Simulation summary

Crystal  Space group  Theory  Remark  Ratio of bulk modulus to shear modulus  P-wave velocity V_P [km s⁻¹]  Speed of sound (transverse waves) [km s⁻¹]  v_m [km s⁻¹]  θ_D [K]  Minimum lattice thermal conductivity κ_min [W/mK]
Y₂Ni₃IrGe₄  P4̄m2  DFT-r2SCAN  metallic, and in good metals electrons carry most of the heat  2.30  5.04  2.65  2.96  349  0.90
La₄Ni₃Pd  Pmm2  DFT-r2SCAN  metallic, and in good metals electrons carry most of the heat  4.40  3.27  1.36  1.54  161  0.41
LaCuF₆  R3̄  DFT-r2SCAN  -  1.57  2.98  1.75  1.94  238  0.61
La6Mg23Te  Fm-3m  DFT-r2SCAN  metallic, and in good metals electrons carry most of the heat  1.64  4.78  2.77  3.07  307  0.65